Crystal  Symmetry  Functional  Sommerfeld coefficient γ [mJ/(mol K²)]
A15 Mo3Ge  Pm-3n  PBEsol with the coupling to phonons  6.75
antiperovskite La3InO  Pm-3m  PBEsol with the coupling to phonons  8.34